First-principles data

According to r²SCAN+D3(BJ), S₄Se₂Sn₂Zr in Cm, #8 (biaxially strained by +0.75% in the (010) plane) (remark: without LO-TO splitting) has a top optical phonon of 326 cm-1.

At the rev-vdW-DF2 level, ZnGa₂S₄ (zinc thiogallate) in P3̄m1, #164 (P = 4 GPa) shows a hole mass (harmonic mean over directions) of 0.541 m_e.

At the r²SCAN+rVV10 with HSE06 band edges level, Pm-3m TbHg(110) on P21/c ZnAs2(100) (remark: this method failed a lab check: a barrier's change between two metals on one substrate; 4f levels left out) shows an electron barrier of 0.22 eV and a hole barrier of 0.66 eV.

According to r²SCAN+rVV10 shifted to the HSE06 gap, Ba₂F₂Te₂Zn in P4̄m2, #115 has a calculated onset above band gap of 0.28 eV, an onset of direct absorption at 10 per μm of 3.97 eV, a direct absorption at 589 nm of 0.00 per μm and an efficiency of an ideal solar cell 0.5 μm thick by direct absorption of 9.9 %.

At the MACE-MPA-0 (machine-learned potential) level, As₂LuO₈Sc in I4̄, #82 shows a volume of 11.2 Å³/atom.

According to r²SCAN, NbSi in Pnma has a density of 6.538 g/cm³, a mean distance to the nearest neighbour of 2.509 Å, a lattice constant a of 6.511 Å, a lattice constant b of 3.759 Å, a lattice constant c of 5.022 Å and a mean distance from the Nb site to its 7 nearest neighbours of 2.651 Å.

At the PBEsol level, MnPt₅ in Cmmm, #65 shows a phonon-limited resistivity at 300 K of 11.0 μΩ cm.

According to PBEsol, Mo₃W in Cmmm, #65 has a phonon-limited resistivity at 300 K of 5.6 μΩ cm.

According to r²SCAN+U and HSE06, NiO₂Rb₂ in I4/mmm, #139 has a strongest infrared line of 834 cm-1, a strongest infrared line's intensity of 719 km/mol, a total infrared intensity of 1179 km/mol and a highest polar longitudinal frequency of 893 cm-1.

At the r²SCAN level, CdCuF₆Na in P3̄1c, #163 shows a quadrupole coupling size (Cu) of 2.18 MHz, a highest NQR line (Cu) of 1.09 MHz, a field gradient Vzz (Cd) of 7.56 ×10²¹ V/m², a field gradient's asymmetry (Cd) of 0.00, a field gradient Vzz (F) of 11.2 ×10²¹ V/m² and a field gradient's asymmetry (F) of 0.71.

At the r²SCAN+rVV10 level, Cs₃Nd₂TbTe₆ in C2/m, #12 shows a nearest neighbours (Tb–Te) of 3.12 Å, a nearest neighbours (Nd–Te) of 3.19 Å and a nearest neighbours (Cs–Te) of 3.77 Å.

At the r²SCAN+rVV10 level, Co₅Fe₄ in I4/mmm, #139 shows a shear modulus of 116 GPa and a Young's modulus of 293 GPa.

At the r²SCAN+rVV10 level, Rb2CrSe2 in Ibam shows a field gradient Vzz (Rb) of 2.78 ×10²¹ V/m², a field gradient's asymmetry (Rb) of 0.65, a quadrupole coupling size (Rb) of 8.98 MHz, a highest NQR line (Rb) of 4.80 MHz, a field gradient Vzz (Cr) of -4.59 ×10²¹ V/m² and a field gradient's asymmetry (Cr) of 0.11.

At the r²SCAN level, D023 TiAl3 in I4/mmm shows a reflectance (450 nm) of 51 %, a reflectance (550 nm) of 58 %, a reflectance (633 nm) of 58 % and a reflectance (650 nm) of 58 %.

According to r²SCAN, MgRh₈ in I4/mmm, #139 has a field gradient Vzz (Mg) of 0.12 ×10²¹ V/m², a field gradient's asymmetry (Mg) of 0.00, a quadrupole coupling size (Mg) of 0.561 MHz and a highest NQR line (Mg) of 0.168 MHz.

At the r²SCAN+U level, Na₂Ni(SeO₄)₂·2H₂O in P1̄, #2 shows a highest phonon frequency of 3480 cm-1, a highest longitudinal phonon frequency at gamma of 3480 cm-1, a mean phonon frequency of 657 cm-1, a Debye temperature of the mean phonon frequency of 1260 K, a widest phonon gap of 1586 cm-1 and a zero point energy of 122.1 meV/atom.

According to r²SCAN+rVV10, C₂₁H₁₇NO in Pc, #7 has an energy above hull of 163 meV/atom, a cohesive energy of 5.28 eV/atom and a density of 1.34 g/cm³.

At the r²SCAN level, Cu₂GaInS₄ in I4̄2m, #121 shows a rms displacement at 298 K (Cu, c) of 0.127 Å, a rms displacement at 298 K (Cu, perpendicular to c) of 0.124 Å, a rms displacement at 298 K (In, c) of 0.104 Å, a rms displacement at 298 K (In, perpendicular to c) of 0.097 Å, a rms displacement at 298 K (Ga, c) of 0.092 Å and a rms displacement at 298 K (Ga, perpendicular to c) of 0.092 Å.

According to r²SCAN, K₂NpPd₂S₄ in C2/m, #12 has a sizes of spin moments (with spin-orbit coupling, Np) of 2.83 μB.

At the r²SCAN level, NSiTi₃ in Cmcm, #63 shows an absorption of a small sphere in water (400 to 700 nm) of 16 μm²/μm³ and an absorption of a small sphere in water (700 to 1350 nm) of 5.4 μm²/μm³.

At the r²SCAN level, CuO₄YZn₂ in P3̄m1, #164 shows a net moment of 0.00 μB/atom.

At the HSE06 level, KMnNaO₁₀Si₄ in P1̄, #2 shows a calculated least direct gap of 4.18 eV.

According to PET-OMat-S+D3(BJ) (machine-learned potential), Au₂Ba₄PSb in P2/m, #10 (keeping the Ba₄Au₂AsP lattice) has a bulk modulus of 30 GPa.

According to r²SCAN, Nb₃O₁₂Ta₂ in Pbcn, #60 has a mean Bader basin volume (Ta) of 9.3 Å³, a mean Bader basin volume (Nb) of 12.4 Å³ and a mean Bader basin volume (O) of 18.4 Å³.